Simulation summary

AlGaNiY (space group Cmc2_1, no. 36) by PBEsol -> density of states within about 0.2 eV of the Fermi energy 0.434 states/eV per atom, Voigt–Reuss–Hill shear modulus 56.65 GPa, VRH-averaged elastic modulus E 142.9 GPa, Poisson's ratio (Hill) 0.261, polycrystalline P-wave velocity 5.421 km/s, isotropic aggregate VS 3.083 km/s
F2Gd2OSe (space group P6_3/m, no. 176) by r2SCAN -> net magnetization 0.00 μB/atom
BiIn2SbZr12 (space group Fm-3, no. 202) by PBEsol -> density of states within about 0.4 eV of the Fermi energy 1.201 states/eV per atom, ΔH_mix relative to Zr6InBi (Pm-3) and Zr6InSb (Pm-3) -5.369 meV atom⁻¹
ZnGaAlO4 (space group Imma), (100) surface, ending in half a plane of O over half a plane of Al, half a plane of O and ZnGaO2, from the bulk band edges by HSE06 -> surface ionization potential 8.50 eV
FeSi-type ruthenium monosilicide, (201)-oriented surface by r2SCAN -> surface formation energy 2.33 J m-2
Hf2RhTi (space group P4/mmm, no. 123) by r2SCAN -> optical reflectivity R at 450 nm 47 %, optical reflectivity R at 550 nm 57 %, optical reflectivity R at 633 nm 62 %, optical reflectivity R at 650 nm 62 %
BiCuEu (space group P6_3/mmc, no. 194) by PBEsol -> E_form -0.55 eV/atom
AsBa2BiZn (space group P2_1/m, no. 11) by r2SCAN + SOC (remark: The undoped crystal's own electrons and holes change the coefficient by 10 μV/K or more up to 10¹⁸ per cm³ at 600 K and up to 10¹⁹ at 900 K, and the second set's often at heavier doping and lower temperature too. Those values hang on the gap, and on giving electrons and holes the same relaxation time. r2SCAN usually makes a gap too narrow. HSE06 gives these bands a gap of 0.57 eV) -> 300 K conductivity-to-relaxation-time ratio (undoped) 0.0015 ×10¹⁸ per Ω m s, 600 K conductivity-to-relaxation-time ratio (undoped) 0.18 ×10¹⁸ per Ω m s, 900 K conductivity-to-relaxation-time ratio (undoped) 1.1 ×10¹⁸ per Ω m s
P63/mmc Co(10-11) on Fm-3m Au(111), fit 3 by r2SCAN+rVV10 -> ideal work of separation 3.24 J m-2, minimum interfacial distance 2.53 Å, junction contact potential -0.427 eV
PdSi on top of Ge(110) by r2SCAN -> γ_int 0.561 J m-2
La2RhPd3Sn4 (space group P-4m2) by r2SCAN -> ħω_p (intraband, unscreened) 4.13 eV, smallest eigenvalue of the unscreened plasma frequency tensor 2.95 eV, lowest plasmon energy 12.39 eV, plasmonic figure of merit −ε′/ε″ at 633 nm 0.34, solar absorptance at zero transmittance 42 %, visible light transmission (VLT) through a 10 nm film 39 %
2D heterostructure LaOI/WSe2 by r2SCAN+rVV10 -> interfacial binding energy (Eb) 12.9 meV Å⁻², d_interlayer 3.70 Å, interfacial dipole -0.0642 eV